We ran GGA-PBE on InGa4AlN6 (space group Cm) and found that its unit-cell volume (Z = 2) is 297.3 Å³ and its volume per atom is 12.39 Å³.
When In$_5$GaSb$_6$ (space group No. 6) is calculated with PET-OMat-S (machine-learned potential), the cell volume (12 atoms) is 425.4 Å³.
When γ-CuTi-type ZrAg is calculated with r²SCAN, the unit cell volume is 80.02 Å³ and the number of formula units Z is 2.
We ran PET-OMAD-S (machine-learned potential) on V$_3$Al (space group No. 63) and found that its unit cell volume is 215.5 Å³, its number of formula units Z is 4 and its volume per atom is 13.47 Å³.
When Sn6SiGe3 (space group R3m) is calculated with HISS, the unit cell volume (hexagonal axes) is 869.6 Å³ and the number of formula units Z is 3.
When TaGa$_2$Ge$_2$ (space group No. 51) is calculated with r²SCAN, the unit cell volume (Z = 16) is 1448 Å³ and the volume per atom is 18.10 Å³.
When eta-diiron carbide is calculated with GGA-PBEsol, the unit-cell volume is 54.34 Å³ and the number of atoms in the cell is 6.
When CaScSe$_2$ (space group No. 123) is calculated with GGA-PBEsol, the unit cell volume (4 atoms) is 88.42 Å³.